Computed values

When monoclinic Nb₂S₃ [No. 11] is calculated with PET-MAD-S 1.6 (machine-learned potential), the volume of the unit cell is 182.2 Å³ and the number of formula units Z is 2.
We ran DFT-r2SCAN on orthorhombic Al₈Ag₂Cu₃ [No. 65] and found that its volume of the conventional unit cell (26 atoms) is 418.3 Å³.
We ran SevenNet-0 (machine-learned potential) on hexagonal Cu₃Fe₂Ge [No. 194] and found that its cell volume (Z = 2) is 150.5 Å³.
When orthorhombic NiPdCo₂Mn₄ [No. 38] is calculated with PET-OMat-S (machine-learned potential) (remark: doubtful: the cells may differ in a second way, such as a distortion that only some of them made, so their differences needn't come from the stated change), the volume of the conventional unit cell is 205.2 Å³ and the number of atoms in the cell is 16.
We ran DFT-PBEsol on triclinic InNa₂SbIBr₅ [No. 1] and found that its cell volume V is 337.8 Å³, its number of atoms in the cell is 10 and its volume per atom is 33.78 Å³.
When ScAlO3 [P63cm] is calculated with r²SCANh, the cell volume V is 305.1 Å³ and the number of formula units Z is 6.
We ran MACE-MPA-0 (machine-learned potential) on orthorhombic CoMoTaTi [No. 44] and found that its volume of the conventional unit cell is 121.7 Å³ and its number of formula units Z is 2.
When tetragonal Ta₅Ba₃O₁₅ [No. 127] is calculated with DFT-r2SCAN, the unit-cell volume is 635.7 Å³ and the number of formula units Z is 2.
When cubic CoMnOsSi [No. 216] is calculated with DFT-PBEsol, the conventional cell volume is 190.5 Å³ and the number of atoms in the cell is 16.
We ran DFT-r2SCAN on K2NaRbAg2Bi2 [Pm] and found that its unit cell volume is 278.5 Å³ and its number of formula units Z is 1.
When monoclinic Ge₅Sb₂Te₅ [No. 8] is calculated with r²SCAN+D4, the conventional cell volume (Z = 2) is 682.1 Å³.
When monoclinic CoF₃ [No. 15] is calculated with r²SCANh, the cell volume (Z = 4) is 191.4 Å³.
We ran DFT-PBEsol on orthorhombic AuLaTe₂ [No. 58] and found that its unit cell volume (8 atoms) is 262.9 Å³.
We ran DFT-r2SCAN on orthorhombic PdZrGe [No. 62] and found that its unit cell volume (Z = 4) is 205.6 Å³ and its volume per atom is 17.13 Å³.
We ran DFT-PBEsol on rhombohedral GaCdPdBa [No. 160] and found that its unit-cell volume (hexagonal axes) is 306.5 Å³, its number of formula units Z is 3 and its volume per atom is 25.54 Å³.
We ran MACE-MPA-0+D3(BJ) (machine-learned potential) on triclinic C₃Se₈ [No. 2] (remark: doubtful: it relaxed to a cell whose proportions differ from the given one's by over 8%) and found that its unit cell volume (Z = 2) is 533.4 Å³.
We ran MACE-MPA-0 (machine-learned potential) on monoclinic ordered In₀.₆Ga₀.₄As [No. 5] and found that its cell volume V (20 atoms) is 545.8 Å³ and its volume per atom is 27.29 Å³.
When AuPSe2 [P1] is calculated with HSE06+D3(BJ), the unit cell volume is 88.68 Å³, the number of formula units Z is 1 and the volume per atom is 22.17 Å³.
We ran PET-OMAD-S (machine-learned potential) on orthorhombic Bi₄Li₂CaBa [No. 74] and found that its cell volume V is 929.1 Å³ and its number of formula units Z is 4.
We ran PET-OMat-S (machine-learned potential) on monoclinic CaSr₂Ba₃Si₂Cl₄ [No. 5] and found that its unit cell volume is 818.6 Å³, its number of atoms in the cell is 24 and its volume per atom is 34.11 Å³.
We ran r²SCAN+U on K2CoF6 [Fm-3m] and found that its cell volume is 524.2 Å³ and its number of atoms in the cell is 36.
We ran MACE-MPA-0+D3(BJ) (machine-learned potential) on monoclinic CdZnOS [No. 9] and found that its cell volume V (Z = 4) is 280.4 Å³.
We ran PET-OMat-S (machine-learned potential) on trigonal Si₂CGe [No. 156] and found that its cell volume V (4 atoms) is 61.18 Å³.
We ran DFT-HSE06 on orthorhombic Ir₂NbTaLa [No. 22] and found that its cell volume V is 421.2 Å³ and its number of atoms in the cell is 20.
When cubic AsCu₃ [No. 221] is calculated with DFT-PBEsol, the volume of the conventional unit cell (Z = 1) is 50.62 Å³ and the volume per atom is 12.65 Å³.
We ran DFT-r2SCAN on monoclinic ZrYF₇ [No. 4] and found that its conventional cell volume (Z = 2) is 278.6 Å³.
We ran DFT-r2SCAN on trigonal ordered Sc₄.₅In₁.₅N [No. 164] and found that its unit-cell volume is 270.6 Å³ and its number of atoms in the cell is 14.
When 21R-SiC [No. 160] is calculated with DFT-r2SCAN, the cell volume (hexagonal axes) is 433.6 Å³, the number of atoms in the cell is 42 and the volume per atom is 10.32 Å³.
We ran rev-vdW-DF2 on Ge2Sb2Se5 [P3m1] and found that its unit-cell volume is 448.7 Å³, its number of formula units Z is 2 and its volume per atom is 24.93 Å³.
We ran DFT-r2SCAN on tetragonal CuMo₂Ti [No. 99] and found that its unit cell volume is 59.37 Å³ and its number of atoms in the cell is 4.
We ran r²SCAN+U on orthorhombic V₁₃K₄O₈F₁₄ [No. 65] and found that its volume of the conventional unit cell (78 atoms) is 983.6 Å³.
When orthorhombic HgCdMgS₃ [No. 21] is calculated with DFT-HSE06, the conventional cell volume is 592.5 Å³ and the number of formula units Z is 4.